Computed values

Within r2SCAN meta-GGA, Y8C3OS4 [R-3m] is found to have a formation enthalpy of -1.85 eV atom⁻¹. BrInTe [P21/c] was studied in r2SCAN+rVV10, where its single-crystal elastic constant C44 equals 9.8 GPa, its single-crystal elastic constant C55 equals 9.4 GPa, its single-crystal elastic constant C66 equals 8.3 GPa, its single-crystal elastic constant C15 equals -4.3 GPa, its single-crystal elastic constant C25 equals -4.0 GPa and its single-crystal elastic constant C35 equals -0.4 GPa. Within r2SCAN+rVV10, AgCsLuTe3 [Cmcm] is found to have a mean atoms-in-molecules (AIM) basin volume for Cs of 38.1 Å^3, a mean atoms-in-molecules (AIM) basin volume for Ag of 22.4 Å^3, a mean atoms-in-molecules (AIM) basin volume for Lu of 15.6 Å^3 and a mean atoms-in-molecules (AIM) basin volume for Te of 43.1 Å^3. Within r2SCAN+rVV10, BC8PSi8 [P3m1] is found to have an electron effective mass in the lightest direction of 0.31 mₑ, a heaviest principal electron mass of 0.52 mₑ, an energy separation to the next conduction band at the CBM of 0.75 eV, a minimum CB to CB+1 separation ΔE_min around the CBM of 0.39 eV, an absolute CBM offset between spin channels of 0.00 eV and a smallest principal effective mass of holes of 0.45 mₑ. triclinic nickel metavanadate was studied in HSE06 hybrid DFT, where its maximum absolute local magnetic moment on Ni (atomic-sphere integration) equals 1.69 μB. Within PET-OMAD-S (machine-learned potential), Ge3Y [Cmcm] is found to have a formation enthalpy of -0.54 eV atom⁻¹. Within r2SCAN+U, BaFe2Nb4O14 [P-1] is found to have an energy above the convex hull of 147 meV atom⁻¹ and a volumetric mass density of 3.95 g/cc. Within r2SCAN+rVV10 with HSE06 band edges, the platinum vacancy in platinum disulfide [R-3m] (at the chemical potential limit most favorable to the defect) is found to have an energy of formation for net charge -4 with the electron chemical potential at the VBM of 11.27 eV.